Calculated properties

## AgInSeS (I2_12_12_1, No. 24), (1 0 2) surface plane
r²SCAN results
surface energy: 0.4 J/m²

## intermetallic MgPdBi2 (P3m1, No. 156)
r²SCAN+rVV10 results
volume per atom: 25 A^3/atom

## Cs2LiGdAt6 (Fm-3m)
r²SCAN+rVV10 results
magnitude of the Gd spin magnetic moment with spin-orbit coupling: 6.99 μB

## a-S-Ge (27 at.% Ge, balance S)
r²SCAN+rVV10 results
remark: a learned potential made the glass
vibrational specific heat (harmonic, T = 500 K): 0.551 J g⁻¹ K⁻¹
vibrational specific heat (harmonic, T = 600 K): 0.560 J g⁻¹ K⁻¹